DFT results

MgAl2As2Se2S2 (space group P-3m1)
functional: optB86b-vdW
unit-cell volume (Z = 1): 209.9 Å³

ThCr2Si2-type LaIr2Si2
functional: SCAN
cell volume V (10 atoms): 172.1 Å³

Fe1 Sn2 (space group P4/mmm)
functional: DFT (PBE)
volume of the conventional unit cell (Z = 1): 62.02 Å³

Al2 Mg1 Sr1 Zn1 (space group Imm2)
functional: DFT (r2SCAN)
unit cell volume: 227.5 Å³
number of atoms in the cell: 10
volume per atom: 22.75 Å³

SrPbSb2O4Cl2 (space group Amm2)
functional: DFT (r2SCAN)
volume of the conventional unit cell (Z = 2): 379.0 Å³

Ge7 Sn1 (space group Amm2)
functional: GFN1-xTB (tight binding)
volume of the conventional unit cell: 403.7 Å³
number of formula units Z: 2

Ge2 La2 N2 Pd1 Pt1 (space group P-4m2)
functional: DFT (PBEsol)
conventional cell volume: 137.3 Å³
number of formula units Z: 1
volume per atom: 17.17 Å³

As3 Ga4 P1 (space group I-42m)
functional: GFN1-xTB (tight binding)
unit cell volume (16 atoms): 377.4 Å³

Li2 Mn1 O6 Rh1 (space group C2)
functional: DFT (r2SCAN)
cell volume: 204.6 Å³
number of atoms in the cell: 20

Ge1 S1 Se1 (space group P3m1)
functional: PBE+D3(BJ)
unit cell volume (Z = 1): 62.34 Å³

Ge1 Hf2 O8 Zr1 (space group I-42m)
functional: DFT (r2SCAN)
cell volume (24 atoms): 261.1 Å³

C4 Hf1 Si2 Ta1 (space group P3m1)
functional: DFT (PBEsol)
unit cell volume (8 atoms): 100.4 Å³
volume per atom: 12.54 Å³

Mo2 N3 Nb1 (space group Immm)
functional: DFT (PBE)
conventional cell volume: 124.6 Å³
number of formula units Z: 2

Ga1 In3 Se4 (space group P3m1)
functional: r²SCAN+D4
cell volume: 227.7 Å³
number of atoms in the cell: 8
volume per atom: 28.47 Å³

Si1 Ta1 (space group P63/mmc)
functional: DFT (PBE)
cell volume V (Z = 2): 83.69 Å³

Al1 As5 Ga2 In2 (space group Imm2)
functional: hybrid DFT (HSE06)
volume of the unit cell: 500.2 Å³
number of atoms in the cell: 20

In1 P1 Pt5 (space group P4/mmm)
functional: HSEsol
unit cell volume (7 atoms): 107.0 Å³

ScZrIn (space group I4mm)
functional: DFT (r2SCAN)
cell volume V (6 atoms): 137.4 Å³

Ca3Pt4Si4 (space group Immm)
functional: DFT (r2SCAN)
unit cell volume (22 atoms): 422.0 Å³
volume per atom: 19.18 Å³

B2 Re1 (space group R-3m)
functional: PET-OMat-S (machine-learned potential)
volume of the unit cell (hexagonal axes): 164.1 Å³
number of atoms in the cell: 18
volume per atom: 9.116 Å³

Be1 N2 Th1 (space group Cmc21)
functional: r²SCAN+rVV10
unit cell volume: 224.2 Å³
number of atoms in the cell: 16

rock-salt PbTe (space group Fm-3m)
functional: LAK
unit-cell volume: 302.4 Å³
number of atoms in the cell: 8
volume per atom: 37.80 Å³

delafossite CuInO2 (space group R-3m)
functional: PET-OMat-S+D3(BJ) (machine-learned potential)
volume of the unit cell (hexagonal axes): 166.9 Å³
number of atoms in the cell: 12
volume per atom: 13.91 Å³

Al1 Ga1 P2 (space group C2/m)
functional: PET-OMAD-S (machine-learned potential)
volume of the conventional unit cell: 327.8 Å³
number of formula units Z: 4
volume per atom: 20.49 Å³

Al3 As2 N1 (space group Cmc21)
functional: DFT (PBEsol)
unit cell volume (Z = 4): 421.2 Å³
volume per atom: 17.55 Å³

Al1 Cu1 (space group C2/m)
functional: PET-OMat-S (machine-learned potential)
remark: doubtful: it relaxed to a cell whose proportions differ from the given one's by over 8%
unit-cell volume (Z = 4): 107.7 Å³

C9H7BN10 (space group P-1)
functional: r²SCAN+rVV10
unit cell volume (54 atoms): 567.5 Å³

Mg1 Pd4 (space group I4/m)
functional: DFT (r2SCAN)
volume of the conventional unit cell: 151.4 Å³
number of atoms in the cell: 10

Lu1 Na3 O3 (space group Pm-3m)
functional: DFT (r2SCAN)
unit cell volume: 96.33 Å³
number of formula units Z: 1
volume per atom: 13.76 Å³

Mg3Au2Al5 (space group C2/m)
functional: DFT (r2SCAN)
cell volume V: 2898 Å³
number of formula units Z: 16

Mg2CdO3 (space group Cc)
functional: r²SCAN+D3(BJ)-ATM
unit cell volume: 312.7 Å³
number of atoms in the cell: 24

Tl-2212 (Tl2Ba2CaCu2O8)
functional: AM05
unit cell volume (Z = 2): 439.5 Å³